PBEsol predicts that In2BNP2 (space group Cm) (-1.5% uniaxial strain along [001]) has a lowest q = 0 optical phonon frequency ν_opt (minus sign if imaginary) of 66.55 1/cm.